RbHf8N9 (space group P-3m1) by r²SCAN => net moment 0.00 μB/formula unit
SrPr7Nb8O32 (space group C2) by r²SCAN (remark: 4f moments left out; the magnetic order is undecided) => total spin moment 0.73 μB/formula unit
Ta8Si9As7 (space group P4mm) by r²SCAN => total spin moment 0.00 μB per formula unit
RbTi5O8 (space group C2/m) by r²SCAN (remark: the magnetic order is undecided) => total magnetic moment 1.00 μB/formula unit
Zn3Ga2Te4 (space group Pmm2) by r2SCAN+rVV10 => total magnetic moment per formula unit 0.00 μB
MnPd2PtO6 (space group Cmmm) by r²SCAN (remark: another spin order may be lower) => total spin moment per formula unit 4.67 μB
K2CeCrSe4 (space group P2/m) by r2SCAN+rVV10 => total magnetic moment per formula unit 4.0 μ_B
rock-salt CsCl (space group Fm-3m) by r2SCAN+rVV10 => total spin moment per formula unit 0.00 μB